Calculations on BaTiTeO₆ [Pmc2₁, no. 26] with r2SCAN+rVV10 yield a volume of the conventional unit cell of 232.7 Å³ and a number of formula units Z of 2.